Computed values

| crystal | symmetry | system | functional | remark | result | experiment |
|---|---|---|---|---|---|---|
| As1 In2 P1 | P-4m2 | Nd at the In position, in the growth that favours it most | r2SCAN+rVV10 with HSE06 band edges | - | defect formation energy at the valence band maximum (q = 0) 1.83 eV | - |
| tetragonal Ni4Pd3 | I4/mmm | - | PBEsol+DMFT | - | long-time d-shell moment in the paramagnet (maximum over sites) 0.528 μB; max. instantaneous d moment 1.057 μB; m*/m_band 2.598 | - |
| PtSn4 | Ccce | - | r²SCAN | - | platinum phonon band centre 96 cm^-1; tin phonon band centre 104 cm^-1 | - |
| Sr2TiO(PO4)2 | Cc | Ho on Sr's site, site 4a at 0 0.38 0.5 | HSE | further charges may be stable; 4f levels left out | (+1/0) charge transition level above the VBM 3.60 eV; donor ionization energy (+1/0) 0.93 eV | - |
| hexagonal Pr5Sn3 | P6_3/mcm | (0001) surface, outermost layer half a layer of Pr, subsurface Pr3Sn3 | r²SCAN | - | vertical relaxation of surface praseodymium (negative towards the centre of the slab) -0.20 Å | - |
| rhombohedral MgCd2WO6 | R3 | - | GW (G0W0@HSE06) | - | theoretical bandgap 4.39 eV | - |
| TaVAl2 | P4/mmm | - | r²SCAN | - | V_zz(Ta) 14.6 ×10²¹ V/m²; asymmetry parameter of the electric field gradient at Ta 0.00; absolute value of the nuclear quadrupole coupling constant of tantalum 1116 MHz; highest Ta NQR frequency 239 MHz; V_zz(V) 2.90 ×10²¹ V/m²; asymmetry parameter of the electric field gradient at V 0.00 | - |
| rhombohedral AlSCl | R3m | uniaxial strain ε = +1.6% along [11-20] | HSE06+D3 | - | lattice parameter along the a axis 3.627 Å; lattice constant c 18.81 Å; density 2.174 g cm⁻³; mean nearest-neighbour distance 2.150 Å; shortest Al nearest-neighbour distance 2.077 Å; longest Al–X distance (X = first-shell neighbor) 2.310 Å | unstrained AlSCl (orthorhombic): density = 1.87 g/cm³ |